Formula, Symmetry, Case, experiment, Method, Result
PmRu2CP, "Cmcm, orthorhombic", -, -, "PBEsol, quasi-harmonic to first order, at constant pressure", heat capacity at constant pressure at 300 K by PBEsol 107.0 J/(mol K)
NaLuO2, "R-3m, rhombohedral", -, -, "PBEsol, quasi-harmonic to first order, at constant pressure, with the electrons' part, if any", heat capacity at constant pressure at 300 K by PBEsol 86.4 J/(mol K)
K2Nb3Tc3Te6, P-6, -, -, "PET-MAD, harmonic, at constant volume, on a structure that the potential relaxed and DFT didn't", harmonic heat capacity at 298 K by a learned potential 336 J/(mol K)
TaSb2, C2/m, -, -, PET-OMAD-S (machine-learned potential), lowest optical phonon at the zone centre (negative if imaginary) 99.58 cm⁻¹; mean linear thermal expansion coefficient at 300 K 7.849 10⁻⁶/K; mean Grüneisen parameter at 300 K 1.401; heat capacity at constant pressure at 300 K 72.63 J/(mol K); entropy at 298.15 K 110.28 J/(mol K)
ScIn2AlN4, "Cmmm, orthorhombic", -, -, PET-OMAD-S (machine-learned potential), lowest optical phonon at the zone centre (negative if imaginary) 89.55 cm⁻¹; mean linear thermal expansion coefficient at 300 K 12.83 10⁻⁶/K; mean Grüneisen parameter at 300 K 2.584; heat capacity at constant pressure at 300 K 165.60 J/(mol K); entropy at 298.15 K 167.12 J/(mol K)
cesium tetraiodoaluminate (CsAlI4), "I-4, tetragonal", -, -, "PBEsol, harmonic", ratio of the lowest phonon gap's upper edge to its lower (1 if there is no gap) by PBEsol 1.13; zero-point energy by PBEsol 18.1 meV per atom; vibrational entropy at 298 K by PBEsol 342.6 J/(mol K); harmonic heat capacity at 298 K by PBEsol 144.0 J/(mol K)
NaCl-type magnesium selenide (MgSe), -, -, "heat capacity 47.98 J/(mol K) (rock salt, 298 K), standard entropy 62.76 J/(mol K) (rock salt, 298 K)", LDA, mean linear thermal expansion coefficient at 300 K 16.06 10⁻⁶/K; mean Grüneisen parameter at 300 K 1.686; heat capacity at constant pressure at 300 K 48.04 J/(mol K); entropy at 298.15 K 65.04 J/(mol K)
A15 V3Sb, -, -, -, PET-OMAD-S (machine-learned potential), lowest optical phonon at the zone centre (negative if imaginary) 115.7 cm⁻¹; mean linear thermal expansion coefficient at 300 K 8.727 10⁻⁶/K; mean Grüneisen parameter at 300 K 1.776; heat capacity at constant pressure at 300 K 92.20 J/(mol K); entropy at 298.15 K 106.36 J/(mol K)
K2NaSb, "Cmcm, orthorhombic", element: Na, -, "PBEsol, harmonic", ratio of the lowest phonon gap's upper edge to its lower (1 if there is no gap) by PBEsol 1.22; zero-point energy by PBEsol 17.4 meV per atom; vibrational entropy at 298 K by PBEsol 192.0 J/(mol K); mean frequency of Na's vibrations by PBEsol 132 cm⁻¹; mean force constant of Na by PBEsol 30 N/m; root-mean-square displacement of Na along one axis at 0 K by PBEsol 0.0881 Å
BeMnF4, "I41/amd, tetragonal", -, -, "r2SCAN+U, quasi-harmonic to first order, at constant pressure, with the electrons' part, if any", heat capacity at constant pressure at 300 K by r2SCAN+U 117.0 J/(mol K)
La4Si3, I-43d, -, -, "r2SCAN, quasi-harmonic to first order, at constant pressure, with the electrons' part, if any", heat capacity at constant pressure at 300 K by r2SCAN 169.4 J/(mol K)
Mg4TlAg3, "Im-3m, cubic", -, -, PET-OMAD-S (machine-learned potential), mean linear thermal expansion coefficient at 300 K 26.22 10⁻⁶/K; mean Grüneisen parameter at 300 K 2.214; heat capacity at constant pressure at 300 K 200.72 J/(mol K); entropy at 298.15 K 324.56 J/(mol K)